Computed values

Calculations on Sc2VTe4 (Cm) (for T = 300 K) with r²SCAN+rVV10 yield a lattice thermal conductivity within one 100 nm grain (a) of 2.2 W/(m K), a lattice thermal conductivity within one 100 nm grain (b) of 3.7 W/(m K) and a lattice thermal conductivity within one 100 nm grain (c) of 2.0 W/(m K).